formula & symmetry & functional & result \\
\hline
Hg5MgSSe5 & Cm, monoclinic & r2SCAN & cell volume 642.7 Å³; number of formula units Z 2 \\
MgZrCo2 & Fm-3m & EAM (force field) & unit cell volume (16 atoms) 256.6 Å³ \\
delta-CW & - & PBE & unit cell volume 20.99 Å³; number of atoms in the cell 2 \\
AgHf5Sn3 & P6_3/mcm, hexagonal & r2SCAN & volume of the unit cell (18 atoms) 376.7 Å³ \\